L12 Pt3Ga by PET-OMat-S (machine-learned potential) => cell volume V 61.16 Å³, number of formula units Z 1
K2WSe4 [Pnma] by r²SCAN+rVV10 => cell volume V (Z = 4) 862.4 Å³
Ni6Ir [Cmcm] by r2SCAN => cell volume V 312.2 Å³, number of atoms in the cell 28
Li4TiSnN4 [C2/m] by PBEsol => cell volume V 187.5 Å³, number of formula units Z 2, volume per atom 9.374 Å³
Ru2CuAl [P4/mmm] by LDA => cell volume V 49.82 Å³, number of formula units Z 1
Pt2Ge [P63/mmc] by MACE-MPA-0 (machine-learned potential) => cell volume V 93.98 Å³, number of formula units Z 2
K2Ba5Nb8O26 [Cm] by r2SCAN => cell volume V 1175 Å³, number of formula units Z 2
Zr2Ta2C3 [C2/m] by r2SCAN => cell volume V (14 atoms) 191.1 Å³
BaAgCuBi2 [P4/nmm] by HSE12 => cell volume V (10 atoms) 274.0 Å³
GdRu4Sn4Sb2 [I-42m] by r2SCAN => cell volume V 462.7 Å³, number of atoms in the cell 22
BaMoO4 [I41/amd] by r2SCAN => cell volume V (24 atoms) 458.7 Å³
RaSbO2I [Cmcm] by r²SCAN+rVV10 => cell volume V (Z = 4) 514.2 Å³